| compound | space group | theory | result |
|---|---|---|---|
| C11H15ClN4O2 | P-1 | r²SCAN+rVV10 | cell volume (Z = 2) 576.2 Å³; volume per atom 8.730 Å³ |
| GaAs2 | Pa-3 | PET-OMAD-S (machine-learned potential) | cell volume 240.7 Å³; number of atoms in the cell 12; volume per atom 20.06 Å³ |
| BeHg3S2Te2 | R3m | SG4 | cell volume (hexagonal axes, 24 atoms) 637.9 Å³ |
| MnFeCo2 | Fm-3m | DFT (r2SCAN) | cell volume (Z = 4) 183.7 Å³ |
| Ta2WGe2Si4 | C222 | DFT (r2SCAN) | cell volume (18 atoms) 262.9 Å³ |
| TaPd | P4/nmm | DFT (PBEsol) | cell volume 64.46 Å³; number of formula units Z 2 |
| In2SbAs | I-42d | PET-OMAD-S (machine-learned potential) | cell volume 500.4 Å³; number of formula units Z 4; volume per atom 31.27 Å³ |
| YTe2 | C2/m | DFT (r2SCAN) | cell volume (Z = 4) 405.5 Å³ |
| A15 V3Ge | Pm-3n | DFT (PBEsol) | cell volume (8 atoms) 105.0 Å³ |
| EuLa3Rh2Al14 | Imm2 | PBE+U | cell volume 835.2 Å³; number of atoms in the cell 40 |
| Ba3HfZrSnO9 | P3m1 | MACE-MPA-0+D3(BJ) (machine-learned potential) | cell volume (15 atoms) 220.4 Å³ |
| In2Al2PSb3 | P3m1 | DFT (r2SCAN) | cell volume 238.5 Å³; number of atoms in the cell 8 |
| Cd5ZnS4Te2 | P3m1 | DFT (PBEsol) | cell volume 320.9 Å³; number of atoms in the cell 12; volume per atom 26.74 Å³ |
| TiNbCo2Cu | Pmc21 | DFT (PBEsol) | cell volume (Z = 2) 132.0 Å³ |
| PbCd4S5 | C2/m | DFT (PBEsol) | cell volume (Z = 2) 414.6 Å³ |
| Ru14B9 | P63/mmc | DFT (r2SCAN) | cell volume (Z = 2) 498.2 Å³ |
| GdGa3O6 | C2/m | SevenNet-0 (machine-learned potential) | cell volume (20 atoms) 258.9 Å³ |
| NbRu | Pmmn | DFT (PBEsol) | cell volume 62.45 Å³; number of atoms in the cell 4 |
| ScGaAlN3 | Imm2 | MACE-MPA-0 (machine-learned potential) | cell volume 119.8 Å³; number of atoms in the cell 12 |
| ScMnRuSi2 | I-4m2 | DFT (r2SCAN) | cell volume 153.2 Å³; number of atoms in the cell 10 |
| AuCuAl2Se4 | I-4 | SCAN+rVV10 | cell volume (16 atoms) 358.2 Å³; volume per atom 22.38 Å³ |
| NbNi | P4/nmm | AM05 | cell volume 56.22 Å³; number of formula units Z 2 |
| ScRhPd2 | P4/mmm | DFT-LDA | cell volume (4 atoms) 58.64 Å³ |
| Ga5AlN5P | Cm | SevenNet-l3i5 (machine-learned potential) | cell volume 306.5 Å³; number of formula units Z 2; volume per atom 12.77 Å³ |
| MgTiPd4 | Cmmm | hybrid DFT (HSE06) | cell volume 183.9 Å³; number of formula units Z 2 |
| CsBiO2 | C2/c | DFT (r2SCAN) | cell volume (Z = 4) 393.3 Å³ |
| RuN2 | Pnnm | hybrid DFT (HSE06) | cell volume 52.84 Å³; number of atoms in the cell 6; volume per atom 8.806 Å³ |
| Ca3Ga4Al5 | P4/mmm | DFT (r2SCAN) | cell volume (Z = 1) 235.2 Å³; volume per atom 19.60 Å³ |
| TiPdGe | P-62m | PET-MAD-S 1.6 (machine-learned potential) | cell volume (9 atoms) 139.8 Å³; volume per atom 15.54 Å³ |
| Pb2MgWO6 | C2/m | DFT (r2SCAN) | cell volume 253.6 Å³; number of atoms in the cell 20 |
| KAg23S8F8 | P1 | DFT (r2SCAN) | cell volume (40 atoms) 714.0 Å³ |
| Mg2Zr2AgPdIn2 | P-4m2 | DFT (r2SCAN) | cell volume (Z = 1) 159.1 Å³ |